Computed values

formula  space group  system  theory  remark  result
ZrIn$_{3}$  I4/mmm, #139  biaxial ε$_{∥}$ = -1.2%, (001) plane  MS-PBEl  -  volume 21.9 Å³/atom
Sc$_{4}$RhAu$_{3}$  Pmmm, #47  -  r2SCAN  -  electrons per atom (filled shells, Sc 3d) 1.8; band centre from the Fermi level (filled shells, Sc 3d) -2.53 eV; electrons per atom (filled shells, Rh 4d) 8.5; band centre from the Fermi level (filled shells, Rh 4d) -2.66 eV; electrons per atom (filled shells, Au 5d) 9.6; band centre from the Fermi level (filled shells, Au 5d) -5.32 eV
AgB4O6F  C2  -  r2SCAN  -  calculated non-polar reference's band gap 3.35 eV
WO$_{3}$  P6/mmm, #191  -  HSE06  -  lowest optical phonon at the zone centre (negative if imaginary) -363.6 cm⁻¹
Mg$_{4}$IrGa  I4/mcm, #140  -  r2SCAN  -  reflectance (450 nm) 50 %; reflectance (550 nm) 67 %; reflectance (633 nm) 69 %; reflectance (650 nm) 68 %
GaAs  -  Zn migration by the vacancy mechanism, zinc-blende, on Ga's site, paired with a vacancy of Ga, charge -4  r2SCAN  The guest and the vacancy have formal charges of one sign, so they may repel, and be kept together only by the definition; this method missed its lab check  migration barrier (in all three dimensions) 2.03 eV
La2PdAu3Zn4  P-4m2  -  r2SCAN  -  quadrupole coupling size (Pd) 140 MHz; highest NQR line (Pd) 42.0 MHz
Mg$_{2}$Pb  Fm$\bar{3}$m, #225  absolute temperature 300 K  r2SCAN  -  frequency below which heat is carried in 100 nm grains (50%) 58 cm-1; frequency below which heat is carried in 100 nm grains (90%) 186 cm-1
Li4SrN2  I41/amd  -  r2SCAN  -  quadrupole coupling size (N) 0.297 MHz; highest NQR line (N) 0.288 MHz
Bi$_{7}$InS$_{12}$  Pm, #6  -  r²SCAN+rVV10  -  density 6.59 g/cm³; energy above competing phases 28 meV/atom; cohesive energy 3.34 eV/atom
Ba$_{2}$PtSnO$_{6}$  R$\bar{3}$m, #166  -  HSE06  -  calculated least direct gap 2.78 eV; calculated band gap with spin-orbit coupling 2.71 eV; calculated least direct gap with spin-orbit coupling 2.72 eV
Sc$_{2}$Pt$_{4}$Ga$_{3}$  C2/m, #12  -  r2SCAN  -  electrons per atom (filled shells, Ga 4p) 2.3; band centre from the Fermi level (filled shells, Ga 4p) -3.81 eV
BiAsSe$_{3}$  P2$_{1}$/m, #11  -  HSE06 + spin-orbit coupling  -  undoped Seebeck coefficient with scattering by density of states (300 K) -211 μV/K; undoped Seebeck coefficient with scattering by density of states (600 K) -16 μV/K; undoped Seebeck coefficient with scattering by density of states (900 K) 10 μV/K
C6H5ClIN  P212121  -  r²SCAN+rVV10  -  mean electron mass 4.10 m_e
kieserite (MgSO$_{4}$·H$_{2}$O)  -  Cu-on-Mg substitution  r²SCAN with HSE06 band edges  -  unpaired electrons (charge +1) 2; unpaired electrons (charge 0) 1; unpaired electrons (charge -1) 0.00
ScCuAuIn  F$\bar{4}$3m, #216  -  r2SCAN  -  reflectance (450 nm) 44 %; reflectance (550 nm) 51 %; reflectance (633 nm) 60 %; reflectance (650 nm) 62 %
Ti2NbAl2  R-3m  -  r2SCAN  -  volume 17.1 Å³/atom
Y3Cu3Al8  Immm  -  r2SCAN  -  elastic constant (C11) 180 GPa; elastic constant (C12) 64.4 GPa; elastic constant (C13) 48.1 GPa; elastic constant (C22) 117 GPa; elastic constant (C23) 60.0 GPa; elastic constant (C33) 163 GPa
AgAuV$_{2}$S$_{4}$  P$\bar{3}$m1, #164  -  r2SCAN  -  mean Bader basin volume (Ag) 21.3 Å³; mean Bader basin volume (Au) 22.1 Å³; mean Bader basin volume (V) 9.2 Å³; mean Bader basin volume (S) 19.2 Å³
Ba3Eu2Si2N6  C2/c  -  HSE06  -  calculated least direct gap 1.13 eV
Ta$_{9}$VO$_{25}$  I$\bar{4}$, #82  hole transport  r²SCAN + spin-orbit coupling  The holes are so heavy that they may hop rather than move in bands, which the calculation assumes  Seebeck coefficient at 600 K (doping 1e+18 per cm³) 782 μV/K; Seebeck coefficient at 600 K (doping 1e+19 per cm³) 584 μV/K; Seebeck coefficient at 600 K (doping 1e+20 per cm³) 387 μV/K; Seebeck coefficient at 600 K (doping 1e+21 per cm³) 199 μV/K
cubic BAs  -  antisite As on the B sublattice paired with a B vacancy  r2SCAN  -  lowest energy found relative to the nearest pair (charge -1, 4.78 Å apart) 1.15 eV
Sc4SbTe3  P-3m1  -  r²SCAN+rVV10  -  calculated band gap 0.00 eV
B2 NiAl  Pm$\bar{3}$m, #221  dilute solid solution of silver  r2SCAN  it replaces Al; with a chemical potential of -1.14 eV for the replaced atom  heat of solution from its element 0.82 eV
BaSi(BO$_{3}$)$_{2}$  R$\bar{3}$, #148  absolute temperature 300 K  r2SCAN  -  lattice thermal conductivity 7.8 W/(m K); isotopically pure lattice thermal conductivity 7.8 W/(m K); lattice thermal conductivity in 100 nm grains 5.7 W/(m K); lattice thermal diffusivity 3.5 mm²/s; isochoric heat capacity 2.24 MJ/(m³ K); heat capacity weighted anharmonic linewidth percent of frequency 1.6
Cr$_{2}$Se$_{2}$IBr  Imm2, #44  -  HSE06  -  calculated band gap 1.56 eV
BaAgZn$_{2}$  Pmmn, #59  -  r2SCAN  -  nearest neighbours (Ag–Zn) 2.66 Å; nearest neighbours (Zn–Zn) 2.66 Å; nearest neighbours (Ba–Zn) 3.42 Å
W$_{2}$Mn$_{5}$AlB$_{2}$  P4/mbm, #127  -  r2SCAN  -  energy of formation -0.16 eV/atom
FeCm$_{2}$SbO$_{7}$  Imma, #74  -  r²SCAN+U  -  field gradient Vzz (Fe) -5.64 ×10²¹ V/m²; field gradient's asymmetry (Fe) 0.64; field gradient Vzz (Sb) 12.6 ×10²¹ V/m²; field gradient's asymmetry (Sb) 0.30; quadrupole coupling size (Sb) 166 MHz; highest NQR line (Sb) 48.9 MHz
Bi$_{4}$W$_{2}$TeO$_{15}$  C2/c, #15  -  r²SCANh  -  calculated least direct gap 3.24 eV; density 8.94 g/cm³; energy above competing phases 3 meV/atom
(0 0 1) Ta$_{3}$W surface  Immm, #71  terminated by TaW over Ta  r2SCAN  -  work function 4.84 eV
Mo$_{2}$FePt$_{9}$  P4/mmm, #123  -  HSE12  -  net moment 0.78 μB/atom